Simulation summary

Within r²SCAN+U, lithium vanadium oxide (Li2V3O5) (No. 76) is found to have a magnetic moment of 0.00 μB per formula unit.